Computed values

CuCdSi3As5 (Pna21) by r2SCAN+rVV10 => unit cell volume (40 atoms) 866.0 Å³
intermetallic TaPd (R-3m) by SevenNet-0 (machine-learned potential) => unit cell volume (hexagonal axes) 100.3 Å³, number of atoms in the cell 6
Cd5ZnSTe5 (Pmm2) by DFT (r2SCAN) => unit cell volume (12 atoms) 387.6 Å³
LiHf4Se8 (lithium hafnium selenide) (R-3m) by r2SCAN+rVV10 => unit cell volume (hexagonal axes) 930.5 Å³, number of atoms in the cell 39, volume per atom 23.86 Å³